DFT results

1. BaRhRuO6 (P312, trigonal): r²SCAN largest sphere-integrated spin magnetic moment 1.11 μB
2. C2H6N10O2 (P-1, triclinic), (001) in-plane biaxial strain of +2%: HSE06+BSE binding energy of the first direct exciton 1.756 eV, E_opt (first bright exciton) 3.387 eV, refractive index at 589 nm including excitonic effects 1.878